First-principles data

Q: What does rVV10 give for Pb2TiSnO6 (P4mm)?
A: The volume of the conventional unit cell is 144.8 Å³ and the number of atoms in the cell is 10.

Task: estimate the GGA-PBE result for ZrWN2 (P-6).
Answer: volume of the conventional unit cell 142.5 Å³ and number of atoms in the cell 12

Q: What does BEEF-vdW give for Ca3AlGa2Si2TaO14 (C2)?
A: The volume of the conventional unit cell (46 atoms) is 585.7 Å³.

Task: estimate the r2SCAN meta-GGA result for MgYGaGe2 (P3m1).
Answer: volume of the conventional unit cell (5 atoms) 108.5 Å³

Q: What does optPBE-vdW give for BaS2O6 (R3)?
A: The volume of the conventional unit cell (hexagonal axes, 27 atoms) is 525.7 Å³ and the volume per atom is 19.47 Å³.

Q: What does r2SCAN meta-GGA give for Al2WO6 (P-31m)?
A: The volume of the conventional unit cell is 83.61 Å³ and the number of formula units Z is 1.

Task: estimate the r2SCAN meta-GGA result for Ba3Fe2O5F2 (I4/mmm).
Answer: volume of the conventional unit cell (24 atoms) 368.9 Å³

Q: What does r2SCAN+D3(BJ) give for W2P3 (P63/mmc)?
A: The volume of the conventional unit cell is 159.4 Å³ and the number of atoms in the cell is 10.

Task: estimate the r2SCAN0 result for LiPF6 (P312).
Answer: volume of the conventional unit cell (Z = 1) 80.40 Å³

Task: estimate the HSE06 hybrid DFT result for SbInO3 (Pnma).
Answer: volume of the conventional unit cell (Z = 4) 268.2 Å³ and volume per atom 13.41 Å³

Q: What does PET-OMat-S (machine-learned potential) give for HfGa7 (Fm-3m)?
A: The volume of the conventional unit cell (32 atoms) is 578.5 Å³ and the volume per atom is 18.08 Å³.

Q: What does rev-vdW-DF2 give for NbPtS2TeSe (P1) (remark: doubtful: it relaxed to a cell whose proportions differ from the given one's by over 8%)?
A: The volume of the conventional unit cell is 259.3 Å³ and the number of atoms in the cell is 12.